With r2SCAN meta-GGA, we obtain for Ga3Al3O8 (P-1) a cell volume V of 336.6 Å³ and a number of formula units Z of 2.
Calculations on TiTa7Fe4Ir6Sn8 (P-421m) with r2SCAN meta-GGA yield a cell volume V of 949.5 Å³ and a number of atoms in the cell of 52.
With DFT (PBEsol), we obtain for Lu (P63/mmc) a cell volume V of 54.91 Å³, a number of atoms in the cell of 2 and a volume per atom of 27.45 Å³.
Calculations on Ge5C7 (Pmm2) with PET-OMAD-S (machine-learned potential) yield a cell volume V of 130.1 Å³ and a number of formula units Z of 1.
With BEEF-vdW, we obtain for CuAuZnGeSe4 (I-4) a cell volume V (16 atoms) of 395.1 Å³.
Calculations on cubic TaRb2IBr6 (Fd-3m, No. 227) with r2SCAN meta-GGA yield a cell volume V of 3565 Å³ and a number of formula units Z of 8.
With PBE+D3, we obtain for Mg3P2 (Pn-3m) a cell volume V (10 atoms) of 210.4 Å³.
With r2SCAN meta-GGA, we obtain for rhombohedral intermetallic W3Mo (R-3m, No. 166) a cell volume V (hexagonal axes, 12 atoms) of 190.1 Å³.